monoclinic MgSi16O32 (space group P2/m) by AMSET (on r2SCAN's bands) -> electron mobility in the photodiode 15.7 cm²/(V s), μp in the photodiode 0.2 cm²/(V s)
monoclinic barium orthothiophosphate (Ba3P2S8) (space group P21/c) by AMSET (on r2SCAN's bands) -> electron mobility in the photodiode 13.4 cm²/(V s), μp in the photodiode 5.3 cm²/(V s)
OsSbSe (space group P21/c) by AMSET (on r2SCAN's bands) -> electron mobility in the photodiode 18.5 cm²/(V s), μp in the photodiode 47.1 cm²/(V s)
tetragonal Al2MgTe4 (space group P-42m), wavelength: 430, thickness: 400, diameter: 20, bias: 0.8, gap: HSE06, bands: semilocal by AMSET (on r2SCAN's bands) -> electron mobility in the photodiode 120.0 cm²/(V s), μp in the photodiode 26.8 cm²/(V s)
orthorhombic GaIn2ScCa2O8 (space group Pmc21), wavelength: 193, thickness: 2000, diameter: 80, bias: 5, gap: HSE06, bands: semilocal by AMSET (on r2SCAN's bands) -> electron mobility in the photodiode 125.6 cm²/(V s), μp in the photodiode 7.3 cm²/(V s)